formula & symmetry & theory & onset of direct absorption at 1 per μm [eV] & theoretical onset above band gap [eV] & onset of direct absorption at 10 per μm [eV] & direct absorption at 589 nm [per μm] & efficiency of an ideal solar cell 0.5 μm thick by direct absorption [%] \\
\hline
lead plutonium chloride PbPu2Cl8 & #12 & r2SCAN+rVV10 shifted to the HSE06 gap & 3.55 & 0.07 & 5.51 & 0.00 & 0.7 \\